Simulation summary

- CuGaTeS in #9: HSE06+SOC undoped electrical conductivity over relaxation time along the best-conducting direction at 900 K 0.00029 ×10¹⁸ per Ω m s, undoped electrical conductivity over relaxation time along the second principal axis at 900 K 0.00024 ×10¹⁸ per Ω m s, undoped conductivity-to-relaxation-time ratio in the third most conductive principal direction at 900 K 0.00022 ×10¹⁸ per Ω m s
- BiInO₄ in #13: r2SCAN+SOC (remark: The undoped crystal's own electrons and holes change the coefficient by 10 μV/K or more up to 10¹⁹ per cm³ at 300 K, up to 10²⁰ at 600 K and up to 10²¹ at 900 K, and the second set's often at heavier doping and lower temperature too. Those values, of which some even have their sign reversed, hang on the gap, and on giving electrons and holes the same relaxation time. r2SCAN usually makes a gap too narrow. HSE06 gives these bands a gap of 1.16 eV) undoped electrical conductivity over relaxation time along the best-conducting direction at 300 K 0.040 ×10¹⁸ per Ω m s, undoped electrical conductivity over relaxation time along the best-conducting direction at 600 K 1.1 ×10¹⁸ per Ω m s, undoped electrical conductivity over relaxation time along the best-conducting direction at 900 K 3.6 ×10¹⁸ per Ω m s, undoped electrical conductivity over relaxation time along the second principal axis at 300 K 0.036 ×10¹⁸ per Ω m s, undoped electrical conductivity over relaxation time along the second principal axis at 600 K 1.0 ×10¹⁸ per Ω m s, undoped electrical conductivity over relaxation time along the second principal axis at 900 K 3.4 ×10¹⁸ per Ω m s
- Sn₃S₄ in #12: HSE06+SOC undoped electrical conductivity over relaxation time along the best-conducting direction at 600 K 0.0070 ×10¹⁸ per Ω m s, undoped electrical conductivity over relaxation time along the best-conducting direction at 900 K 0.13 ×10¹⁸ per Ω m s, undoped electrical conductivity over relaxation time along the second principal axis at 600 K 0.0024 ×10¹⁸ per Ω m s, undoped electrical conductivity over relaxation time along the second principal axis at 900 K 0.055 ×10¹⁸ per Ω m s, undoped conductivity-to-relaxation-time ratio in the third most conductive principal direction at 600 K 0.00099 ×10¹⁸ per Ω m s, undoped conductivity-to-relaxation-time ratio in the third most conductive principal direction at 900 K 0.027 ×10¹⁸ per Ω m s
- HgCdTe₂ in #156: r2SCAN+SOC (remark: The undoped crystal's own electrons and holes change the coefficient by 10 μV/K or more up to 10¹⁹ per cm³ at 300 K, up to 10¹⁹ at 600 K and up to 10²⁰ at 900 K, and the second set's often at heavier doping and lower temperature too. Those values, of which some even have their sign reversed, hang on the gap, and on giving electrons and holes the same relaxation time. r2SCAN usually makes a gap too narrow. HSE06 gives these bands a gap of 0.34 eV) intrinsic σ/τ along the a axis at 300 K 0.28 ×10¹⁸ per Ω m s, intrinsic σ/τ along the a axis at 600 K 0.95 ×10¹⁸ per Ω m s, intrinsic σ/τ along the a axis at 900 K 1.9 ×10¹⁸ per Ω m s, σc/τ (undoped, 300 K) 0.20 ×10¹⁸ per Ω m s, σc/τ (undoped, 600 K) 0.73 ×10¹⁸ per Ω m s, σc/τ (undoped, 900 K) 1.5 ×10¹⁸ per Ω m s
- RhSiTe in #14: r2SCAN+SOC (remark: The undoped crystal's own electrons and holes change the coefficient by 10 μV/K or more up to 10¹⁸ per cm³ at 600 K and up to 10¹⁹ at 900 K, and the second set's often at heavier doping and lower temperature too. Those values hang on the gap, and on giving electrons and holes the same relaxation time. r2SCAN usually makes a gap too narrow. HSE06 gives these bands a gap of 0.95 eV) undoped electrical conductivity over relaxation time along the best-conducting direction at 300 K 1.6e-05 ×10¹⁸ per Ω m s, undoped electrical conductivity over relaxation time along the best-conducting direction at 600 K 0.024 ×10¹⁸ per Ω m s, undoped electrical conductivity over relaxation time along the best-conducting direction at 900 K 0.40 ×10¹⁸ per Ω m s, undoped electrical conductivity over relaxation time along the second principal axis at 300 K 1.1e-05 ×10¹⁸ per Ω m s, undoped electrical conductivity over relaxation time along the second principal axis at 600 K 0.019 ×10¹⁸ per Ω m s, undoped electrical conductivity over relaxation time along the second principal axis at 900 K 0.34 ×10¹⁸ per Ω m s
- LaTe₃ (lanthanum tritelluride) in #63: r2SCAN+SOC (remark: The undoped crystal's own electrons and holes change the coefficient by 10 μV/K or more up to 10²¹ per cm³ at 300 K, up to 10²¹ at 600 K and up to 10²¹ at 900 K, and the second set's often at heavier doping and lower temperature too. Those values, of which some even have their sign reversed, hang on the overlap, and on giving electrons and holes the same relaxation time. r2SCAN can close a real gap. HSE06 gives these bands no gap) σc/τ (undoped, 300 K) 950 ×10¹⁸ per Ω m s, σc/τ (undoped, 600 K) 950 ×10¹⁸ per Ω m s, σc/τ (undoped, 900 K) 950 ×10¹⁸ per Ω m s
- BaNbO3 in P63/mmc: r2SCAN+SOC (remark: The undoped crystal's own electrons and holes change the coefficient by 10 μV/K or more up to 10¹⁹ per cm³ at 300 K, up to 10²⁰ at 600 K and up to 10²⁰ at 900 K, and the second set's often at heavier doping and lower temperature too. Those values hang on the gap, and on giving electrons and holes the same relaxation time. r2SCAN usually makes a gap too narrow. HSE06 gives these bands a gap of 0.84 eV) relaxation-time-normalized electrical conductivity of the undoped crystal at 300 K 0.52 ×10¹⁸ per Ω m s, relaxation-time-normalized electrical conductivity of the undoped crystal at 600 K 3.1 ×10¹⁸ per Ω m s, relaxation-time-normalized electrical conductivity of the undoped crystal at 900 K 7.2 ×10¹⁸ per Ω m s
- Sr₂WN₃ in #2: HSE06+SOC undoped electrical conductivity over relaxation time along the best-conducting direction at 900 K 0.00045 ×10¹⁸ per Ω m s, undoped electrical conductivity over relaxation time along the second principal axis at 900 K 0.00036 ×10¹⁸ per Ω m s, undoped conductivity-to-relaxation-time ratio in the third most conductive principal direction at 900 K 0.00031 ×10¹⁸ per Ω m s
- CdZnTeSe in #24: HSE06+SOC relaxation-time-normalized electrical conductivity of the undoped crystal at 900 K 0.00057 ×10¹⁸ per Ω m s
- Si₂TeSe₃ in #8: r2SCAN+SOC undoped electrical conductivity over relaxation time along the best-conducting direction at 900 K 0.00082 ×10¹⁸ per Ω m s, undoped electrical conductivity over relaxation time along the second principal axis at 900 K 0.00061 ×10¹⁸ per Ω m s, undoped conductivity-to-relaxation-time ratio in the third most conductive principal direction at 900 K 0.00049 ×10¹⁸ per Ω m s
- PdTeI₂ in #2: r2SCAN+SOC (remark: The undoped crystal's own electrons and holes change the coefficient by 10 μV/K or more up to 10¹⁸ per cm³ at 300 K, up to 10²⁰ at 600 K and up to 10²⁰ at 900 K, and the second set's often at heavier doping and lower temperature too. Those values, of which some even have their sign reversed, hang on the gap, and on giving electrons and holes the same relaxation time. r2SCAN usually makes a gap too narrow. HSE06 gives these bands a gap of 0.49 eV) undoped electrical conductivity over relaxation time along the best-conducting direction at 300 K 0.082 ×10¹⁸ per Ω m s, undoped electrical conductivity over relaxation time along the best-conducting direction at 600 K 1.4 ×10¹⁸ per Ω m s, undoped electrical conductivity over relaxation time along the best-conducting direction at 900 K 4.8 ×10¹⁸ per Ω m s, undoped electrical conductivity over relaxation time along the second principal axis at 300 K 0.045 ×10¹⁸ per Ω m s, undoped electrical conductivity over relaxation time along the second principal axis at 600 K 0.67 ×10¹⁸ per Ω m s, undoped electrical conductivity over relaxation time along the second principal axis at 900 K 2.2 ×10¹⁸ per Ω m s
- CdZn₃O₄ in #156: r2SCAN+SOC (remark: The undoped crystal's own electrons and holes change the coefficient by 10 μV/K or more up to 10¹⁸ per cm³ at 600 K and up to 10¹⁹ at 900 K, and the second set's often at heavier doping and lower temperature too. Those values, of which some even have their sign reversed, hang on the gap, and on giving electrons and holes the same relaxation time. r2SCAN usually makes a gap too narrow. HSE06 gives these bands a gap of 1.70 eV) relaxation-time-normalized electrical conductivity of the undoped crystal at 600 K 0.027 ×10¹⁸ per Ω m s, relaxation-time-normalized electrical conductivity of the undoped crystal at 900 K 0.29 ×10¹⁸ per Ω m s
- K₂AuBi in #63: HSE06+SOC relaxation-time-normalized electrical conductivity of the undoped crystal at 900 K 0.0049 ×10¹⁸ per Ω m s
- BaAl₂Si₂ in #62: r2SCAN+SOC (remark: The undoped crystal's own electrons and holes change the coefficient by 10 μV/K or more up to 10²⁰ per cm³ at 300 K, up to 10²⁰ at 600 K and up to 10²¹ at 900 K, and the second set's often at heavier doping and lower temperature too. Those values, of which some even have their sign reversed, hang on the overlap, and on giving electrons and holes the same relaxation time. r2SCAN can close a real gap. HSE06 gives these bands no gap) intrinsic σ/τ along the a axis at 300 K 15 ×10¹⁸ per Ω m s, intrinsic σ/τ along the a axis at 600 K 17 ×10¹⁸ per Ω m s, intrinsic σ/τ along the a axis at 900 K 19 ×10¹⁸ per Ω m s, b-axis electrical conductivity per relaxation time σ/τ of the undoped material at 300 K 35 ×10¹⁸ per Ω m s, b-axis electrical conductivity per relaxation time σ/τ of the undoped material at 600 K 39 ×10¹⁸ per Ω m s, b-axis electrical conductivity per relaxation time σ/τ of the undoped material at 900 K 46 ×10¹⁸ per Ω m s
- Ca₃Ir(CN)₃ in #176: HSE06+SOC intrinsic σ/τ along the a axis at 900 K 0.0028 ×10¹⁸ per Ω m s, σc/τ (undoped, 900 K) 0.0011 ×10¹⁸ per Ω m s
- K₂CuP in #63: r2SCAN+SOC (remark: The undoped crystal's own electrons and holes change the coefficient by 10 μV/K or more up to 10¹⁸ per cm³ at 900 K, and the second set's often at heavier doping and lower temperature too. Those values hang on the gap, and on giving electrons and holes the same relaxation time. r2SCAN usually makes a gap too narrow. HSE06 gives these bands a gap of 1.88 eV) intrinsic σ/τ along the a axis at 900 K 0.0016 ×10¹⁸ per Ω m s, b-axis electrical conductivity per relaxation time σ/τ of the undoped material at 900 K 0.0017 ×10¹⁸ per Ω m s, σc/τ (undoped, 900 K) 0.0069 ×10¹⁸ per Ω m s
- Ag2CdGeS4 in Pmn21: HSE06+SOC relaxation-time-normalized electrical conductivity of the undoped crystal at 900 K 0.00010 ×10¹⁸ per Ω m s
- Zn3N2 in Ia-3: HSE06+SOC relaxation-time-normalized electrical conductivity of the undoped crystal at 600 K 0.00090 ×10¹⁸ per Ω m s, relaxation-time-normalized electrical conductivity of the undoped crystal at 900 K 0.032 ×10¹⁸ per Ω m s
- TlDySe₂ in #166: HSE06 intrinsic σ/τ along the a axis at 900 K 0.00022 ×10¹⁸ per Ω m s, σc/τ (undoped, 900 K) 0.00035 ×10¹⁸ per Ω m s
- HgZn₂Te₃ in #9: HSE06+SOC undoped electrical conductivity over relaxation time along the best-conducting direction at 600 K 4.7e-05 ×10¹⁸ per Ω m s, undoped electrical conductivity over relaxation time along the best-conducting direction at 900 K 0.0035 ×10¹⁸ per Ω m s, undoped electrical conductivity over relaxation time along the second principal axis at 600 K 4.5e-05 ×10¹⁸ per Ω m s, undoped electrical conductivity over relaxation time along the second principal axis at 900 K 0.0033 ×10¹⁸ per Ω m s, undoped conductivity-to-relaxation-time ratio in the third most conductive principal direction at 600 K 4.4e-05 ×10¹⁸ per Ω m s, undoped conductivity-to-relaxation-time ratio in the third most conductive principal direction at 900 K 0.0032 ×10¹⁸ per Ω m s
- Pb₃O₄ (red lead) in #55: HSE06+SOC intrinsic σ/τ along the a axis at 900 K 6e-05 ×10¹⁸ per Ω m s, b-axis electrical conductivity per relaxation time σ/τ of the undoped material at 900 K 4.8e-05 ×10¹⁸ per Ω m s, σc/τ (undoped, 900 K) 6.2e-05 ×10¹⁸ per Ω m s
- InSe₃ in #1: HSE06+SOC relaxation-time-normalized electrical conductivity of the undoped crystal at 900 K 0.0019 ×10¹⁸ per Ω m s
- Bi₂SnSe₄ in #166: HSE06+SOC intrinsic σ/τ along the a axis at 300 K 0.028 ×10¹⁸ per Ω m s, intrinsic σ/τ along the a axis at 600 K 0.72 ×10¹⁸ per Ω m s, intrinsic σ/τ along the a axis at 900 K 2.6 ×10¹⁸ per Ω m s, σc/τ (undoped, 300 K) 0.015 ×10¹⁸ per Ω m s, σc/τ (undoped, 600 K) 0.36 ×10¹⁸ per Ω m s, σc/τ (undoped, 900 K) 1.2 ×10¹⁸ per Ω m s
- Bi₂Se₃ (bismuth selenide) in #11: r2SCAN+SOC (remark: The undoped crystal's own electrons and holes change the coefficient by 10 μV/K or more up to 10¹⁹ per cm³ at 600 K and up to 10²⁰ at 900 K, and the second set's often at heavier doping and lower temperature too. Those values, of which some even have their sign reversed, hang on the gap, and on giving electrons and holes the same relaxation time. r2SCAN usually makes a gap too narrow. HSE06 gives these bands a gap of 0.62 eV) undoped conductivity-to-relaxation-time ratio in the third most conductive principal direction at 300 K 0.00016 ×10¹⁸ per Ω m s, undoped conductivity-to-relaxation-time ratio in the third most conductive principal direction at 600 K 0.037 ×10¹⁸ per Ω m s, undoped conductivity-to-relaxation-time ratio in the third most conductive principal direction at 900 K 0.29 ×10¹⁸ per Ω m s